{"compound": "Ruddlesden-Popper dibarium stannate", "space_group": "I4/mmm", "method": "r²SCAN", "unit cell volume (14 atoms) [Å³]": 230.3, "volume per atom [Å³]": 16.45}
{"compound": "BaMg₂ZnGa", "space_group": "I4mm", "method": "r²SCAN", "volume of the unit cell [Å³]": 258.7, "number of formula units Z": 2, "volume per atom [Å³]": 25.87}
{"compound": "HgCdTeS", "space_group": "R3m", "method": "r2SCAN+rVV10", "cell volume (hexagonal axes) [Å³]": 356.9, "number of atoms in the cell": 12, "volume per atom [Å³]": 29.74}
{"compound": "ilmenite-type SnMnO₃", "method": "rigid-ion Morse (force field)", "cell volume V (hexagonal axes) [Å³]": 364.8, "number of formula units Z": 6}
{"compound": "RbK₂NpCl₆", "space_group": "P2₁/c", "method": "r2SCAN+U", "volume of the unit cell (20 atoms) [Å³]": 672.0}
{"compound": "H₄MgO₂Cl₂", "space_group": "C2/m", "method": "PET-OMat-S (machine-learned potential)", "remark": "doubtful: it relaxed to a cell whose proportions differ from the given one's by over 8%", "unit-cell volume (18 atoms) [Å³]": 252.5, "volume per atom [Å³]": 14.03}
{"compound": "LaScPt2Zn", "space_group": "I-4m2", "method": "PBEsol", "unit cell volume (10 atoms) [Å³]": 202.6}
{"compound": "CaSc₂Pt₃", "space_group": "P4/mmm", "method": "r²SCAN", "cell volume V [Å³]": 112.9, "number of formula units Z": 1}
{"compound": "Ag2HgI4", "space_group": "P21/m", "method": "r²SCAN", "cell volume [Å³]": 532.0, "number of atoms in the cell": 14, "volume per atom [Å³]": 38.00}
{"compound": "Heusler LiIrGa₂", "method": "SevenNet-0 (machine-learned potential)", "unit-cell volume (16 atoms) [Å³]": 227.3}
{"compound": "Sr₆SnGeO₂", "space_group": "Fm3̄m", "method": "LDA", "unit cell volume [Å³]": 988.8, "number of atoms in the cell": 40}
{"compound": "BeCd3Te4", "space_group": "P3m1", "method": "PBEsol", "volume of the unit cell [Å³]": 248.6, "number of atoms in the cell": 8}